Compound  Space group  Method  Result
AlB2N2P  Imm2  MS-PBEl  mean density of states in a window of roughly ±0.2 eV centred on E_F 0.117 states/eV per atom
tetragonal Ir₂MnTi  P4/mmm, No. 123  DFT (r2SCAN)  Ti 3d projected DOS at the Fermi level (states/eV per Ti atom) 0.25; Mn 3d projected DOS at the Fermi level (states/eV per Mn atom) 0.23; Ir 5d projected DOS at the Fermi level (states/eV per Ir atom) 0.25